First-principles data

| crystal | symmetry | case | theory | min. optical phonon freq. at Γ (imag. as negative) [cm-1] |
|---|---|---|---|---|
| ordered Sn0.6Si0.3Ge0.1 | R3m | -1% [11-20] uniaxial strain | MACE-MPA-0 (machine-learned potential) | 25.61 |